{"formula": "YPdAl3", "sg": "Pnma, #62", "xc": "r2SCAN", "energy above hull [meV/atom]": 43, "cohesive energy [eV/atom]": 4.51, "states at Fermi level [per eV per atom]": 0.36, "unenhanced Sommerfeld coefficient [mJ/(mol K²)]": 4.25, "density [g/cm³]": 4.89}
{"formula": "TiAl2", "sg": "Cmmm, #65", "xc": "PBEsol+DMFT", "electronic heat capacity coefficient γ [mJ/(mol K²)]": 3.165}
{"formula": "Sr2NiCu", "sg": "R3m, #160", "xc": "PBEsol+DMFT", "electronic heat capacity coefficient γ [mJ/(mol K²)]": 8.596}
{"formula": "Yb2Au2Pb", "sg": "P4/mbm, #127", "xc": "r2SCAN", "energy above hull [meV/atom]": 0.0, "cohesive energy [eV/atom]": 3.58, "states at Fermi level [per eV per atom]": 0.81, "unenhanced Sommerfeld coefficient [mJ/(mol K²)]": 9.50, "density [g/cm³]": 13.05, "formation energy with spin-orbit coupling [eV/atom]": -0.858}
{"formula": "Mn2As", "sg": "Pm", "xc": "r2SCAN", "energy above hull [meV/atom]": 40, "cohesive energy [eV/atom]": 3.43, "states at Fermi level [per eV per atom]": 0.49, "unenhanced Sommerfeld coefficient [mJ/(mol K²)]": 3.48, "density [g/cm³]": 6.68}
{"formula": "YRh2Bi", "sg": "P4/mmm", "xc": "r2SCAN", "energy above hull [meV/atom]": 104, "cohesive energy [eV/atom]": 4.88, "states at Fermi level [per eV per atom]": 0.61, "unenhanced Sommerfeld coefficient [mJ/(mol K²)]": 5.80, "density [g/cm³]": 10.83, "formation energy with spin-orbit coupling [eV/atom]": -0.507}
{"formula": "Co2VTe3", "sg": "P21/m, #11", "xc": "r²SCAN+rVV10", "energy above hull [meV/atom]": 135, "cohesive energy [eV/atom]": 3.92, "states at Fermi level [per eV per atom]": 0.39, "unenhanced Sommerfeld coefficient [mJ/(mol K²)]": 5.46, "density [g/cm³]": 6.86, "formation energy with spin-orbit coupling [eV/atom]": -0.180}
{"formula": "La2Ni4PdGa3", "sg": "P-4m2", "xc": "r2SCAN", "energy above hull [meV/atom]": 69, "cohesive energy [eV/atom]": 4.43, "states at Fermi level [per eV per atom]": 0.67, "unenhanced Sommerfeld coefficient [mJ/(mol K²)]": 15.9, "density [g/cm³]": 7.95}
{"formula": "Nd2Cd3Zn3Ge3", "sg": "P-62m, #189", "xc": "r²SCAN, quasi-harmonic to first order, at constant pressure, with the electrons' part, if any", "heat capacity at constant pressure at 300 K by r2SCAN [J/(mol K)]": 274}
{"formula": "Ni5AlSe2", "sg": "I4/mmm, #139", "case": "2D slab, 1 layer", "xc": "PBEsol+DMFT", "electronic heat capacity coefficient γ [mJ/(mol K²)]": 11.696}
{"formula": "FeGa2Se4", "sg": "P-42m, #111", "xc": "r2SCAN", "isochoric heat capacity (50 K) [J/(mol K)]": 56.7, "isochoric heat capacity (100 K) [J/(mol K)]": 112.7, "isochoric heat capacity (200 K) [J/(mol K)]": 153.3, "isochoric heat capacity (298 K) [J/(mol K)]": 164.5, "isochoric heat capacity (600 K) [J/(mol K)]": 172.2, "isochoric heat capacity (1000 K) [J/(mol K)]": 173.6}
{"formula": "CrCu4Sn", "sg": "F-43m, #216", "xc": "r2SCAN", "energy above hull [meV/atom]": 34, "cohesive energy [eV/atom]": 3.69, "states at Fermi level [per eV per atom]": 0.29, "unenhanced Sommerfeld coefficient [mJ/(mol K²)]": 4.14, "density [g/cm³]": 8.51, "formation energy with spin-orbit coupling [eV/atom]": 0.036}